DFT results

La2Pt3Sb (lanthanum platinum antimonide) (Fmmm, #69) by DFT-r2SCAN → Im ε_inter at ħω = 0.5 eV 38, Im ε_inter at ħω = 0.75 eV 36, Im ε_inter at ħω = 1 eV 40, Im ε_inter at ħω = 1.25 eV 39, Im ε_inter at ħω = 1.5 eV 25, Im ε_inter at ħω = 2 eV 18
CaAu2P (calcium gold phosphide) (Cm, #8) by DFT-r2SCAN → Im ε_inter at ħω = 0.5 eV 13, Im ε_inter at ħω = 0.75 eV 7.9, Im ε_inter at ħω = 1 eV 4.7, Im ε_inter at ħω = 1.25 eV 3.8, Im ε_inter at ħω = 1.5 eV 3.8, Im ε_inter at ħω = 2 eV 3.7
Ca2BiF2 (calcium bismuth fluoride) (I4/mmm, #139) by DFT-r2SCAN → Im ε_inter at ħω = 3 eV 0.57, Im ε_inter at ħω = 5 eV 7.5
Cu2Ag5 intermetallic (C2/m, #12) by DFT-r2SCAN → Im ε_inter at ħω = 0.5 eV 24, Im ε_inter at ħω = 0.75 eV 9.8, Im ε_inter at ħω = 1 eV 3.6, Im ε_inter at ħω = 1.25 eV 1.9, Im ε_inter at ħω = 1.5 eV 1.3, Im ε_inter at ħω = 2 eV 1.8
Y2Zn16Si (yttrium zinc silicide) (R3m, #160) by DFT-r2SCAN → Im ε_inter at ħω = 0.5 eV 74, Im ε_inter at ħω = 0.75 eV 52, Im ε_inter at ħω = 1 eV 49, Im ε_inter at ħω = 1.25 eV 39, Im ε_inter at ħω = 1.5 eV 32, Im ε_inter at ħω = 2 eV 35
SrMgIn intermetallic (C2/m, #12) by DFT-r2SCAN → Im ε_inter at ħω = 3 eV 8.8, Im ε_inter at ħω = 5 eV 3.2
Y2Rh2Al intermetallic (Immm, #71) by DFT-r2SCAN → Im ε_inter at ħω = 3 eV 17, Im ε_inter at ħω = 5 eV 7.0
SrZn2GaGe (strontium zinc gallium germanide) (Imm2, #44) by DFT-r2SCAN → Im ε_inter at ħω = 3 eV 18, Im ε_inter at ħω = 5 eV 6.1
Mg5Rh4Ag intermetallic (P4/mmm, #123) by DFT-r2SCAN → Im ε_inter at ħω = 0.5 eV 60, Im ε_inter at ħω = 0.75 eV 35, Im ε_inter at ħω = 1 eV 29, Im ε_inter at ħω = 1.25 eV 20, Im ε_inter at ħω = 1.5 eV 20, Im ε_inter at ħω = 2 eV 14
TbMg3 intermetallic (Fm-3m, #225) by DFT-r2SCAN → Im ε_inter at ħω = 0.5 eV 4.9, Im ε_inter at ħω = 0.75 eV 14, Im ε_inter at ħω = 1 eV 38, Im ε_inter at ħω = 1.25 eV 42, Im ε_inter at ħω = 1.5 eV 24, Im ε_inter at ħω = 2 eV 19
Pd3Se2 (C2/c) by DFT-r2SCAN → Im ε_inter at ħω = 3 eV 9.6, Im ε_inter at ħω = 5 eV 5.1
Ni3Pt2Ga8 intermetallic (Cmmm, #65) by DFT-r2SCAN → Im ε_inter at ħω = 0.5 eV 104, Im ε_inter at ħω = 0.75 eV 59, Im ε_inter at ħω = 1 eV 34, Im ε_inter at ħω = 1.25 eV 20, Im ε_inter at ħω = 1.5 eV 16, Im ε_inter at ħω = 2 eV 11